L21 Cu2MnSn by DFT (r2SCAN) -> E_form 0.01 eV atom⁻¹
Yb4Rh7Ge6 (Im-3m, #229) by DFT (r2SCAN) -> E_form -0.88 eV atom⁻¹
Pb2BiNbO6 (P4/mmm, #123) by MACE-MPA-0 (machine-learned potential) -> E_form -1.59 eV atom⁻¹
Cs3Re2SF10 (I4/mmm, #139) by DFT (r2SCAN) -> E_form -2.52 eV atom⁻¹
La7MnCl12 (R-3, #148) by r²SCAN+rVV10 -> E_form -2.22 eV atom⁻¹
MoGaAl (I41md, #109) by hybrid DFT (HSE06) -> E_form -0.30 eV atom⁻¹
TaRhSe4 (Pmn21, #31) by r²SCAN+rVV10 -> E_form -0.79 eV atom⁻¹
Cs2Na2HgSb2 (R-3m, #166) by r²SCAN+D3(BJ) -> E_form -0.46 eV atom⁻¹
Co3AuSn6 (R-3m, #166) by r²SCAN+rVV10 -> E_form -0.01 eV atom⁻¹
Hf3Nb2Se9Te (P3m1, #156) by rVV10 -> E_form -1.02 eV atom⁻¹
Co3GeSi2 (P6/mmm, #191) by DFT (r2SCAN) -> E_form -0.26 eV atom⁻¹
CrFBr2 (Immm, #71) by DFT-LDA (remark: doubtful: it includes the strain energy of another functional's geometry) -> E_form -1.54 eV atom⁻¹
Cd2CoSn (P63/mmc) by DFT (r2SCAN) -> E_form 0.16 eV atom⁻¹
Zn2Sn2Sb3P (C2, #5) by PET-OMAD-S (machine-learned potential) -> E_form -0.05 eV atom⁻¹
In3Al2SbS6 (C2/m) by PET-MAD-S 1.6 (machine-learned potential) -> E_form -0.69 eV atom⁻¹
Hf2PtNiGe2 (P-4m2) by DFT (r2SCAN) -> E_form -0.92 eV atom⁻¹
Mn3Ti2TcO9 (P3c1) by r²SCAN+U -> E_form -2.48 eV atom⁻¹
Ti2PtNiGe2 (R3m, #160) by DFT (PBEsol) -> E_form -0.80 eV atom⁻¹
Pb4SSe2Te (R3m, #160) by optPBE-vdW (remark: doubtful: it includes the strain energy of another functional's geometry) -> E_form -0.57 eV atom⁻¹
SrCaTeO5 (P1, #1) by DFT (r2SCAN) -> E_form -2.30 eV atom⁻¹
Zn2AlBiO6 (R3, #146) by r²SCAN+D3(BJ)-ATM (remark: doubtful: it includes the strain energy of another functional's geometry) -> E_form -1.79 eV atom⁻¹
BaAg2SnSe4 (Ama2) by DFT (r2SCAN) -> E_form -0.87 eV atom⁻¹
Li2Y2FeS5 (I4/mmm, #139) by DFT (r2SCAN) -> E_form -1.61 eV atom⁻¹
HfMnHg4 (P4/nmm, #129) by DFT (r2SCAN) -> E_form 0.01 eV atom⁻¹